Simulation summary

- Bi16O25 (I-42m, #121): DFT-r2SCAN cell volume (82 atoms) 1365 Å³
- TaPtSe4 (C2/c, #15): PBE+D3(BJ) unit cell volume (Z = 4) 513.5 Å³, volume per atom 21.39 Å³
- Ge5F12 (P21/c, #14): r²SCAN+rVV10 volume of the unit cell (34 atoms) 482.1 Å³
- AuInS2 (P42/m, #84): CHGNet 0.3.0 (machine-learned potential) volume of the conventional unit cell (Z = 2) 242.9 Å³
- SrIrGe2 (Cmcm, #63): DFT-r2SCAN unit-cell volume 340.6 Å³, number of formula units Z 4
- NbTi3O8 (Pmm2, #25): DFT-PBE unit cell volume (Z = 1) 213.2 Å³
- CsLiInBi (R3m): DFT-r2SCAN unit cell volume (hexagonal axes, 12 atoms) 452.8 Å³
- NbAs (I41md, #109): DFT-PBE cell volume (Z = 4) 142.5 Å³, volume per atom 17.81 Å³